## Be2AuCrO4 (space group R-3m)
r2SCAN+U results
unit cell volume (hexagonal axes): 224.2 Å³
number of atoms in the cell: 24
volume per atom: 9.340 Å³

## CsLiCdS₂ (space group I4̄m2)
LAK results
conventional cell volume (10 atoms): 267.4 Å³

## NbVTi2O8 (space group C222)
PBEsol results
volume of the conventional unit cell: 279.0 Å³
number of formula units Z: 2
volume per atom: 11.62 Å³

## FePtNi₂ (space group P3̄m1)
EAM (force field) results
cell volume (4 atoms): 47.26 Å³
volume per atom: 11.81 Å³

## Sr2TeSe (space group P4/mmm)
PBEsol results
volume of the unit cell: 132.6 Å³
number of formula units Z: 1

## In₂Ga₂As₃Sb (space group Cmm2)
r2SCAN results
cell volume: 433.7 Å³
number of formula units Z: 2

## CsGaBiH (space group P3m1)
HISS+SOC results
remark: doubtful: the k-mesh, or the interpolation on it, may be too coarse
conventional cell volume (Z = 1): 120.5 Å³

## CoRhPtAl₄ (space group C2/m)
HSE06 results
volume of the unit cell: 391.9 Å³
number of formula units Z: 4